Simulation summary

Formula & Symmetry & System & Functional & r2SCAN-calculated critical temperature for superconductivity at a hole doping level of 0.1 per atom [K] & Anisotropic T$_c$ at a doping of 0.1 holes per atom (r2SCAN) [K] & Electron-phonon coupling strength calculated with r2SCAN at a hole concentration of 0.1 per atom & r2SCAN logarithmically averaged phonon energy ħω_log at a doping of 0.1 holes per atom [meV] \\
\hline
Ag2CdSiTe4 & I-4 & carriers: holes, per-atom: 0.1 & r2SCAN & 0.6 & 0.6 & 0.47 & 7.0 \\
CuAsS2 & Pnma & carriers: holes, per-atom: 0.1 & r2SCAN & 0.2 & 0.2 & 0.34 & 12.6 \\